First-principles data

When TlScIn2Br6 (space group R-3) is calculated with r²SCAN+rVV10, the energy separation between the two highest valence bands is 0.03 eV.
We ran r²SCAN+U on Na2Ba3Cr4F20 (space group P21/c) and found that its Weiss temperature is 0.60 K.
We ran r²SCAN, for the best-conducting or the mean polarisation on Ga3Ge (space group Fm-3m) and found that its Epl of the lowest plasmon mode (best-conducting or average polarization) is 14.68 eV.
We ran r²SCAN+rVV10 on Ta2O5-SiO2-HfO2 glass (molar ratio 47.1:33.8:19.1) (remark: a learned potential made the glass; this method failed its lab check; its conductivities tend to be low) and found that its Allen–Feldman (AF) thermal conductivity at T = 300 K is 0.614 W/m-K and its coefficient of thermal diffusivity at 300 K is 0.288 mm²/s.
When Sc2BiTe (space group R-3m) is calculated with r²SCAN+rVV10, the mean atomic volume is 26.0 A^3/atom.
We ran r2SCAN on Ho3Ru2Ge3 (space group Cmcm) and found that its Ho 5d projected DOS at the Fermi level (states/eV per Ho atom) is 0.39, its Ru 4d projected DOS at the Fermi level (states/eV per Ru atom) is 0.50, its Ge 4s projected DOS at the Fermi level (states/eV per Ge atom) is 0.019 and its Ge 4p projected DOS at the Fermi level (states/eV per Ge atom) is 0.18.
When electrons in Rb2PbCl6 (space group Fm-3m) is calculated with r²SCAN + spin-orbit coupling, the maximum power factor divided by relaxation time at 300 K is 2.5 ×10¹⁰ W/(m K² s), the maximum power factor divided by relaxation time at 600 K is 6.8 ×10¹⁰ W/(m K² s) and the maximum power factor divided by relaxation time at 900 K is 12 ×10¹⁰ W/(m K² s).
When Cs24LaPr7O24 (space group Cm) is calculated with r²SCAN0, the heat of formation is -1.95 eV/atom.
We ran r2SCAN on Ca2Au2SbP (space group P3m1) and found that its DOS at the Fermi level (SOC included) is 0.07 per eV per atom.
We ran r²SCAN+rVV10 on AuBiSb (space group P213) and found that its absorptive part of the interband relative permittivity at 3 eV is 17 and its absorptive part of the interband relative permittivity at 5 eV is 4.9.
We ran r2SCAN on HfZr3Au2 (space group P4mm) and found that its density of states at the Fermi energy is 0.40 per eV per atom.
When KAgPuS3 (space group P21/m) is calculated with r²SCAN+rVV10 shifted to the HSE06 gap, the zero-frequency electronic refractive index is 2.60, the ε∞ is 6.77, the refractive index n (λ = 589 nm) is 2.68, the Δn (long-wavelength limit) is 0.612, the birefringence at a wavelength of 589 nm is 0.555 and the optical absorption edge at 1 μm⁻¹ (direct transitions only) is 1.06 eV.
We ran r²SCAN+rVV10 on KHgRhCl6 (space group P-31c) and found that its NN Rh–Cl separation is 2.34 angstrom, its NN Hg–Cl separation is 2.68 angstrom and its NN K–Cl separation is 3.06 angstrom.
We ran r²SCAN+rVV10 on AgNb2PS10 (space group C2/c) and found that its Vzz at the Ag nucleus is 10.7 ×10²¹ V/m², its electric field gradient asymmetry η at the silver nucleus is 0.46, its Vzz at the P nucleus is 1.44 ×10²¹ V/m² and its electric field gradient asymmetry η at the phosphorus nucleus is 0.72.
When CoNb3Te8 (space group P-6m2) is calculated with r²SCAN+rVV10, the density of states at the Fermi energy is 0.48 per eV per atom.
When a neutral oxygen vacancy (site 1 of 3) in SrCaHf2O6 (space group Imm2) (30-atom supercell, elemental reference states) is calculated with r2SCAN (remark: doubtful), the formation energy is 7.06 eV.
We ran DD-RSH-CAM with spin-orbit coupling on β-Cd3TeO6 and found that its calculated band-gap energy is 3.79 eV.
We ran r2SCAN on the Ce2N2Se (0001) surface (space group P-3m1) (half a plane of Se termination above Ce) and found that its surface energy is 1.05 J/m^2.
We ran r²SCAN-L on Nb2Os (space group P-3m1) and found that its mean atomic volume is 16.6 A^3/atom.
When the ZnGa4Al5 (1 1 0) surface (space group P2/m) (slab thickness = 4.1 Å) is calculated with r2SCAN, the density of states N(E) averaged over approximately EF ± 0.2 eV is 0.382 states/eV per atom.
When LaLuS2 (space group P4/mmm) is calculated with r2SCAN, the heat of formation is -2.16 eV/atom.
In experiments on TiO2 (I41/amd), the smallest direct gap is 3.5 eV (anatase). We ran HSE06 on anatase TiO2 (space group I41/amd) and found that its calculated smallest direct gap is 3.960 eV.
We ran Meep, on r²SCAN+U with the gap of HSE06 on LiMo2O4 (space group Imma) and found that its ER of the wire-grid polarizer (WGP) at 365 nm is 2.1 dB and its transmittance of the wire-grid polariser at a wavelength of 365 nm is 91 %.
When ScMgPdGa (space group F-43m) is calculated with r2SCAN, the absorptive part of the interband relative permittivity at 3 eV is 10 and the absorptive part of the interband relative permittivity at 5 eV is 12.
When HfPtGa (space group P-62c) is calculated with r2SCAN, the Vzz at the Hf nucleus is -12.5 ×10²¹ V/m², the Hf NQCC (absolute value) is 1018 MHz, the highest pure quadrupole resonance frequency of hafnium is 202 MHz, the Vzz at the Ga nucleus is 3.57 ×10²¹ V/m² and the electric field gradient asymmetry η at the gallium nucleus is 0.77.
We ran r2SCAN on U2Re3Si5 (space group P4/mnc) and found that its U 6d projected DOS at the Fermi level (states/eV per U atom) is 0.31, its U 5f projected DOS at the Fermi level (states/eV per U atom) is 1.52, its Re 5d projected DOS at the Fermi level (states/eV per Re atom) is 0.62 and its Si 3p projected DOS at the Fermi level (states/eV per Si atom) is 0.10.
We ran r2SCAN on LaGaSi (space group Pmma) and found that its C11 is 145 GPa, its C12 is 40.6 GPa, its C13 is 50.9 GPa, its C22 is 122 GPa, its C23 is 53.2 GPa and its C33 is 180 GPa.
Experimentally, LaSi2 (I41/amd) has a formation enthalpy of -44.4 kcal/mol (298 K). When α-ThSi2-type LaSi2 (space group I41/amd) is calculated with optB86b-vdW, the heat of formation is -0.68 eV/atom.
When Al5As4P (space group I-4) is calculated with QSGW, the calculated smallest direct gap is 2.841 eV.
We ran at 0 K, the Pockels tensor on RbTiO(NO3)3 (space group P21/c) and found that its largest component of the clamped Pockels tensor is 0.00 pm/V, its best-direction ratio of clamped n³r to the dielectric constant along the field is 0.00 pm/V and its largest n³r at constant strain is 0.00 pm/V.
When MgHf2Ni4Al (space group P-3m1) (+1% biaxial strain in the (10-10) plane) is calculated with r²SCAN+rVV10, the density of states N(E) averaged over approximately EF ± 0.2 eV is 0.591 states/eV per atom.
We ran r2SCAN on KSrNb2O6F (space group Immm) and found that its CBM effective mass is 0.58 m_e.